Simulation summary

NaI3Br3 (P1) by DD-RSH-CAM with spin-orbit coupling → calculated VBM–CBM gap 2.56 eV